In0.375Ga0.625As/In0.9375Ga0.0625As0.125P0.875 on InP(110) was studied in HSE06+SOC, where its barrier height for electrons going from In$_{0.375}$Ga$_{0.625}$As to In$_{0.9375}$Ga$_{0.0625}$As$_{0.125}$P$_{0.875}$ equals 0.262 eV, its barrier height for holes going from In$_{0.375}$Ga$_{0.625}$As to In$_{0.9375}$Ga$_{0.0625}$As$_{0.125}$P$_{0.875}$ equals 0.406 eV, its theoretical energy gap of In$_{0.375}$Ga$_{0.625}$As equals 0.575 eV and its theoretical energy gap of In$_{0.9375}$Ga$_{0.0625}$As$_{0.125}$P$_{0.875}$ equals 1.243 eV. the junction between CaZrO$_3$ and LaGa$_{0.5}$Lu$_{0.5}$O$_3$, strained to LaInO$_3$ (001) was studied in a dielectric-dependent hybrid+SOC (remark: this method failed a lab check: barrier for electrons), where its barrier height for electrons going from CaZrO$_3$ to LaGa$_{0.5}$Lu$_{0.5}$O$_3$ equals 1.242 eV. Within HSE06+SOC, the junction between In$_{0.1875}$Ga$_{0.8125}$Sb and In$_{0.25}$Al$_{0.75}$Sb, strained to In$_{0.125}$Al$_{0.875}$Sb (001) is found to have a barrier height for electrons going from In$_{0.1875}$Ga$_{0.8125}$Sb to In$_{0.25}$Al$_{0.75}$Sb of 0.759 eV, a barrier height for holes going from In$_{0.1875}$Ga$_{0.8125}$Sb to In$_{0.25}$Al$_{0.75}$Sb of 0.322 eV, a theoretical energy gap of In$_{0.1875}$Ga$_{0.8125}$Sb of 0.327 eV and a theoretical energy gap of In$_{0.25}$Al$_{0.75}$Sb of 1.41 eV. Within a dielectric-dependent hybrid+SOC, the junction between β-Al$_{0.75}$In$_{0.25}$GaO$_3$ and β-Al$_{1.5}$In$_{0.25}$Ga$_{0.25}$O$_3$, strained to β-Ga$_2$O$_3$ ($\bar{2}$01) is found to have a barrier height for electrons going from β-Al$_{0.75}$In$_{0.25}$GaO$_3$ to β-Al$_{1.5}$In$_{0.25}$Ga$_{0.25}$O$_3$ of 0.488 eV, a theoretical energy gap of β-Al$_{0.75}$In$_{0.25}$GaO$_3$ of 5.527 eV and a theoretical energy gap of β-Al$_{1.5}$In$_{0.25}$Ga$_{0.25}$O$_3$ of 6.254 eV.